{"formula": "KCNTe", "sg": "Pbcm", "xc": "LAK", "conventional cell volume [Å³]": 416.5, "number of atoms in the cell": 16}
{"formula": "Ag3Cr3TiS8", "sg": "Cm", "xc": "DFT (r2SCAN)", "conventional cell volume (Z = 2) [Å³]": 574.5}
{"formula": "tetragonal CaCoNiSiGe", "sg": "P4mm", "xc": "vdW-DF2", "conventional cell volume (20 atoms) [Å³]": 340.2}
{"formula": "AlB2-type magnesium diboride", "sg": "P6/mmm", "xc": "DFT (r2SCAN)", "conventional cell volume (3 atoms) [Å³]": 28.65, "volume per atom [Å³]": 9.550}
{"formula": "tetragonal Ir4Zn3Ga", "sg": "I4/mmm", "xc": "DFT (r2SCAN)", "conventional cell volume (16 atoms) [Å³]": 217.1, "volume per atom [Å³]": 13.57}
{"formula": "tetragonal Ta4Ru3Al", "sg": "P4/mmm", "xc": "HISS", "conventional cell volume [Å³]": 128.3, "number of formula units Z": 1}
{"formula": "SnO2", "sg": "P3221", "xc": "PET-MAD-S 1.6 (machine-learned potential)", "conventional cell volume (9 atoms) [Å³]": 151.1, "volume per atom [Å³]": 16.79}
{"formula": "orthorhombic barium zincate", "sg": "Pnma", "xc": "DFT (r2SCAN)", "conventional cell volume (Z = 4) [Å³]": 253.6}
{"formula": "rhombohedral barium hexafluoroplatinate(IV)", "sg": "R-3", "xc": "DFT-PBE", "conventional cell volume (hexagonal axes, 24 atoms) [Å³]": 438.6}
{"formula": "Li3MnBi2", "sg": "I-42d", "xc": "r2SCAN+rVV10", "conventional cell volume (24 atoms) [Å³]": 570.5}
{"formula": "orthorhombic SnGeSi2O8", "sg": "Imm2", "xc": "rigid-ion Morse (force field)", "conventional cell volume [Å³]": 228.9, "number of formula units Z": 2, "volume per atom [Å³]": 9.538}
{"formula": "tetragonal Sr2MnPt3Si4", "sg": "P-4m2", "xc": "DFT (r2SCAN)", "conventional cell volume (Z = 1) [Å³]": 184.5, "volume per atom [Å³]": 18.45}